Q: What does MACE-MPA-0 (machine-learned potential) give for ordered Ca2PBr0.5Cl0.5 (No. 82)?
A: The cell volume V (16 atoms) is 568.5 Å³.

Q: What does r2SCAN+rVV10 give for K4MgO3 (No. 4)?
A: The unit cell volume (16 atoms) is 276.0 Å³.